- ZnSe–44% ZnS solid solution with 10^16 cm⁻³ Na doping, grown at 1000 °C (anion share 1): VASP (PBEsol with hybrid band edges) log10 dopant solubility [cm^-3] 17.65, dopant chemical potential relative to saturation -0.611 eV
- MgTe alloyed with 25% CdTe, co-doped with 10^17.5 cm⁻³ Cu and 10^16.3 cm⁻³ In and grown at 900 °C with an anion share of 0.8: VASP (PBEsol) log10 dopant solubility [cm^-3] 19.42, dopant chemical potential relative to saturation -0.631 eV
- GaAs:Mg,O ([Mg] = 10^16.5 cm⁻³, [O] = 10^15 cm⁻³) grown at 800 °C with anion share 0.25: our DFT code (r2SCAN) (remark: an upper limit) log10 dopant solubility [cm^-3] 10.00
- ZnSe–33% ZnTe solid solution with 10^17 cm⁻³ As doping, grown at 800 °C (anion share 0.5): HSE (33% exact exchange) defect and phase energies in mass action log10 dopant solubility [cm^-3] 17.27, dopant chemical potential relative to saturation -0.0974 eV
- GaAs alloyed with 40% AlAs, co-doped with 10^19.75 cm⁻³ Be and 10^19.45 cm⁻³ Te and grown at 900 °C with an anion share of 0.7: our DFT code (r2SCAN) log10 dopant solubility [cm^-3] 20.52, dopant chemical potential relative to saturation -0.242 eV
- CuBr–30% CuI solid solution with 10^16 cm⁻³ Li doping, grown at 350 °C (anion share 0.7): VASP (PBEsol with hybrid band edges) (remark: a lower limit) log10 dopant solubility [cm^-3] 21.50
- InAs incorporating 47% GaAs and 10^16.1 zinc atoms per cm³, grown at 750 °C with anion share 0.2 under a hydrogen pressure of 10^−1 bar and subsequently heat-treated at 400 °C: HSE (33% exact exchange) defect and phase energies with PBEsol corrections in mass action log10 dopant solubility [cm^-3] 19.49, dopant chemical potential relative to saturation -1.01 eV
- ZnO doped to 10^15 cm⁻³ with silver, grown at 500 °C in 10^−1 bar of hydrogen with the anion chemical potential a fraction 1 of the way from the anion-poor to the anion-rich limit, and subsequently annealed at 500 °C: HSE (33% exact exchange) defect energies in mass-action equations (remark: hydrogen from H2 or its compound with the anion, whichever gives it the lower chemical potential) log10 dopant solubility [cm^-3] 12.69, dopant chemical potential relative to saturation 0.362 eV
- CuGaSe2 containing 10^19 Zn atoms/cm³, grown at 800 °C, anion richness 1 (0 = anion-poor, 1 = anion-rich) and copper share 1: VASP (PBEsol) (remark: a lower limit) log10 dopant solubility [cm^-3] 21.50